Simulation summary

At the r²SCAN level, monoclinic Li2ZrS3 (space group C2/m, No. 12) shows an electron density of states mass of 0.71 m_e, an effective density of conduction states at 300 K of 1.5e+19 per cm³, a distance to the next conduction band of 0.52 eV, a hole mass of 0.94 m_e, a hole density of states mass of 2.8 m_e and an effective density of valence states at 300 K of 1.2e+20 per cm³. According to r²SCAN, orthorhombic CaIrZn3 (space group Cmcm, No. 63) has a plasma frequency of 3.82 eV, a rms Fermi velocity of 4.48 ×10⁵ m/s, a resistivity times mean free path of 16.6 ×10⁻¹⁶ Ω m², a lowest plasma frequency of 3.73 eV, a highest plasma frequency of 3.92 eV and a resistivity times mean free path along best axis of 16.3 ×10⁻¹⁶ Ω m².